Computed values

Task: estimate the r2SCAN+D3(BJ) result for ReF6 (R-3).
Answer: unit cell volume (hexagonal axes, 21 atoms) 290.8 Å³ and volume per atom 13.85 Å³

Task: estimate the PBEsol result for In6AlPSb6 (Imm2).
Answer: volume of the unit cell 902.3 Å³ and number of atoms in the cell 28